rev-vdW-DF2 run on CaSn3O4 (space group Cm) finished: volume of the unit cell = 274.4 Å³, number of formula units Z = 2, volume per atom = 17.15 Å³
optB88-vdW run on NaCaAt3 (space group P63/mmc) finished: conventional cell volume = 477.2 Å³, number of atoms in the cell = 10
r2SCAN+rVV10 run on vanadium(III) fluoride (VF3) (space group R-3c, no. 167) finished: unit-cell volume (hexagonal axes) = 287.3 Å³, number of atoms in the cell = 24
HSE06+D3 run on TeAsBr (space group P3m1, no. 156) finished: cell volume (Z = 1) = 86.12 Å³
r2SCAN run on Ba2La2MgTi3O12 (space group R-3m, no. 166) finished: cell volume V (hexagonal axes, Z = 3) = 746.4 Å³
optB88-vdW run on LuIr3B2 (space group P6/mmm, no. 191) finished: volume of the conventional unit cell = 80.95 Å³, number of atoms in the cell = 6
PET-MAD-S 1.6 (machine-learned potential) run on zinc-blende boron phosphide finished: unit cell volume = 93.58 Å³, number of formula units Z = 4
r2SCAN+rVV10 run on CsAgHfTe2Se (space group P21/m, no. 11) finished: volume of the unit cell (12 atoms) = 374.5 Å³